At the GGA-PBE level, the molybdenum chromium nitride Mo2CrN3 (space group R32) shows a unit-cell volume (hexagonal axes) of 342.4 Å³, a number of formula units Z of 6 and a volume per atom of 9.511 Å³. According to r2SCANh, ScPaS4 (space group R-3m) has a unit-cell volume (hexagonal axes, 18 atoms) of 384.5 Å³.